PET-OMAD-S (machine-learned potential) predicts that LaAuGa6 (P4/mmm) (at 10 GPa) has a V/N of 17.4 Å³/atom.